With SevenNet-0 (machine-learned potential), we obtain for TaNbWP3 (Amm2) a unit cell volume of 370.5 Å³, a number of atoms in the cell of 24 and a volume per atom of 15.44 Å³.
Calculations on 1T-TiS$_2$ (P$\bar{3}$m1) with vdW-DF2 yield a unit-cell volume (3 atoms) of 64.27 Å³ and a volume per atom of 21.42 Å³.
With OFR2, we obtain for rhombohedral AgIn$_2$ (R$\bar{3}$m) a unit cell volume (hexagonal axes, Z = 3) of 201.2 Å³ and a volume per atom of 22.36 Å³.
Calculations on Pt4Bi7Sb (R3) with PET-MAD-S 1.6 (machine-learned potential) yield a unit cell volume (hexagonal axes) of 916.9 Å³, a number of atoms in the cell of 36 and a volume per atom of 25.47 Å³.
With DFT (PBE), we obtain for orthorhombic NdPtGe (Imm2) a cell volume V (12 atoms) of 253.8 Å³ and a volume per atom of 21.15 Å³.
With optB88-vdW, we obtain for rhombohedral Pb$_2$TeBr$_2$ (R$\bar{3}$m) a volume of the conventional unit cell (hexagonal axes) of 547.5 Å³, a number of atoms in the cell of 15 and a volume per atom of 36.50 Å³.
Calculations on cubic SnSTe (F$\bar{4}$3m) with PET-OMAD-S (machine-learned potential) yield a cell volume (48 atoms) of 1321 Å³ and a volume per atom of 27.51 Å³.
Calculations on α-Sm (R-3m) with optB86b-vdW yield a unit cell volume (hexagonal axes) of 291.4 Å³ and a number of atoms in the cell of 9.
Calculations on AlB2-type ScB2 (P6/mmm) with DFT (PBEsol) yield a cell volume (3 atoms) of 29.57 Å³.
Calculations on monoclinic Pb$_2$Si$_4$C$_5$Ge (Cm) with r2SCAN meta-GGA (remark: doubtful: a reported test of magnetic order or of stability may not show what is said of it) yield a conventional cell volume (Z = 2) of 422.4 Å³ and a volume per atom of 17.60 Å³.
Calculations on orthorhombic Ti$_3$Sn (Cmcm) with r2SCAN meta-GGA yield a volume of the unit cell (16 atoms) of 289.0 Å³.
With MACE-MPA-0 (machine-learned potential), we obtain for trigonal CoPt$_2$Ni$_9$ (P$\bar{3}$m1) a cell volume of 141.9 Å³ and a number of atoms in the cell of 12.